{"compound": "Ag2HgGeS3Te", "space_group": "Cm", "system": "-1.5% biaxial strain in the (001) plane", "method": "DFT (PBEsol)", "lowest q = 0 optical phonon frequency ν_opt (minus sign if imaginary) [cm⁻¹]": 22.14}
{"compound": "Al2BInN3P", "space_group": "No. 38", "method": "HSE12s", "remark": "doubtful: it includes the strain energy of another functional's geometry", "energy of mixing ΔE_mix (reference states: BAl3N3P and BIn3N3P, both in space group Amm2) [meV atom⁻¹]": -21.07}
{"compound": "Ni4Y3Zn4", "space_group": "No. 71", "method": "r2SCAN meta-GGA", "imaginary part of the interband dielectric function at 3 eV": 9.9, "imaginary part of the interband dielectric function at 5 eV": 4.3}
{"compound": "Ca2LaSr6", "space_group": "No. 2", "method": "r2SCAN meta-GGA", "volumetric mass density [g cm⁻³]": 2.70}
{"compound": "Br2Cl2Zr", "space_group": "No. 13", "method": "SCAN0", "calculated electronic band gap [eV]": 5.18}
{"compound": "pyrite-type GeN2", "system": "point defect Ag_Ge, 1-in-16 replacement", "method": "AM05", "calculated largest Eg near the Fermi energy [eV]": 1.343, "calculated E_gap (HOMO-LUMO) [eV]": 0.000}
{"compound": "B2GaRu5Sc2", "space_group": "No. 127", "method": "r2SCAN meta-GGA", "calculated electronic band gap [eV]": 0.00}
{"compound": "C4Ta7V", "space_group": "No. 6", "method": "r2SCAN meta-GGA", "heat of formation [eV atom⁻¹]": -0.68}
{"compound": "BeCd2Te8Zn5", "space_group": "No. 160", "system": "neutral point defect Te_Cd (site 2 of 2), 48-atom supercell", "method": "PBEsol+SOC", "remark": "doubtful: the moment doesn't fit the electron count, so bands are partly filled on this k-mesh", "total magnetic moment per cell [μ_B]": 1.382, "maximum site-projected spin moment [μ_B]": 0.332, "largest orbital moment magnitude on any atom [μ_B]": 0.009}
{"compound": "SrAg2Zn3", "space_group": "P6/mmm", "method": "r2SCAN meta-GGA", "optical absorption per unit volume of a small spherical particle in water between 400 and 700 nm [μm²/μm³]": 25, "optical absorption per unit volume of a small spherical particle in water between 700 and 1350 nm [μm²/μm³]": 3.2}
{"compound": "BiGaSe3", "space_group": "No. 40", "system": "free holes", "method": "HSE06 + spin-orbit coupling", "Seebeck coefficient S at T = 600 K and doping concentration 1e+18 cm⁻³ [μV K⁻¹]": 688, "Seebeck coefficient S at T = 600 K and doping concentration 1e+19 cm⁻³ [μV K⁻¹]": 491, "Seebeck coefficient S at T = 600 K and doping concentration 1e+20 cm⁻³ [μV K⁻¹]": 297, "Seebeck coefficient S at T = 600 K and doping concentration 1e+21 cm⁻³ [μV K⁻¹]": 118}
{"compound": "La4Bi2O9", "space_group": "P1", "system": "Cl on O's site, site 1a at 0.17 0.6 0.58, in the growth that favours it most", "method": "r2SCAN with HSE06 band edges", "formation energy for EF in the middle of the band gap [eV]": 0.04}
{"compound": "Au5GePd6", "space_group": "No. 71", "method": "derived from r2SCAN and from the RPA on formation and cohesion (on r2SCAN's orbitals)", "absolute difference between the RPA and DFT formation energies [eV atom⁻¹]": 0.001}
{"compound": "Pd6InGa", "space_group": "P4/mmm", "method": "r2SCAN meta-GGA", "reflectivity at 450 nm [%]": 59, "reflectivity at 550 nm [%]": 67, "reflectivity at 633 nm [%]": 67, "reflectivity at 650 nm [%]": 66}
{"compound": "Ca2CuTaO6", "space_group": "P21/m", "method": "r2SCAN meta-GGA", "average Bader volume per Ca atom [Å^3]": 11.5, "average Bader volume per Cu atom [Å^3]": 8.9, "average Bader volume per Ta atom [Å^3]": 8.8, "average Bader volume per O atom [Å^3]": 13.0}
{"compound": "Al4PtRu3(11-20) surface", "space_group": "No. 166", "system": "8.4 Å slab", "method": "r2SCAN+SOC", "remark": "doubtful: it includes the strain energy of another functional's geometry", "surface energy γ [J/m^2]": 2.42}
{"compound": "Ag2CuS6Te2", "space_group": "No. 12", "method": "r2SCAN meta-GGA", "average net Bader charge per Ag atom [e]": 0.52, "average net Bader charge per Cu atom [e]": 0.69, "average net Bader charge per Te atom [e]": 1.21, "average net Bader charge per S atom [e]": -0.69}
{"compound": "pyrite-type As2Ni", "method": "r2SCAN + spin-orbit coupling", "remark": "The undoped crystal's own electrons and holes change the coefficient by 10 μV/K or more up to 10²¹ per cm³ at 300 K, up to 10²¹ at 600 K and up to 10²¹ at 900 K, and the second set's often at heavier doping and lower temperature too. Those values hang on the overlap, and on giving electrons and holes the same relaxation time. r2SCAN can close a real gap. HSE06 gives these bands no gap", "intrinsic Seebeck coefficient at 300 K with DOS scattering [μV K⁻¹]": 11, "intrinsic Seebeck coefficient at 600 K with DOS scattering [μV K⁻¹]": 19, "intrinsic Seebeck coefficient at 900 K with DOS scattering [μV K⁻¹]": 24}
{"compound": "CaNiP2V", "space_group": "No. 119", "method": "r2SCAN meta-GGA", "imaginary part of the interband dielectric function at 0.5 eV": 14, "imaginary part of the interband dielectric function at 0.75 eV": 17, "imaginary part of the interband dielectric function at 1 eV": 18, "imaginary part of the interband dielectric function at 1.25 eV": 16, "imaginary part of the interband dielectric function at 1.5 eV": 17, "imaginary part of the interband dielectric function at 2 eV": 17}
{"compound": "CoFeSn2(001) surface", "space_group": "No. 10", "system": "Sn-terminated, with FeCo beneath", "method": "r2SCAN meta-GGA", "work function [eV]": 4.42}
{"compound": "Ni2Si (101)/RbPrSe2 (0001) Schottky contact", "method": "r2SCAN+rVV10 with HSE06 band edges", "remark": "this method failed a lab check: a barrier's change between two metals on one substrate; 4f levels left out", "n-type Schottky barrier height [eV]": 2.44, "p-type Schottky barrier height [eV]": 0.08}
{"compound": "AgLi2PSe4", "space_group": "No. 121", "method": "SCAN0", "calculated electronic band gap [eV]": 3.35}
{"compound": "In0.1875Al0.25Ga0.5625N/GaN on GaN(0001)", "method": "HSE06 + spin-orbit coupling", "remark": "this method failed a lab check: barrier for holes", "valence band offset Ev(In0.1875Al0.25Ga0.5625N) − Ev(GaN) [eV]": -0.030}
{"compound": "Ca2Nb2O7(110) surface", "space_group": "No. 36", "system": "CaO-terminated, with O beneath, from the bulk band edges", "method": "r2SCAN meta-GGA", "surface electron affinity [eV]": 2.88}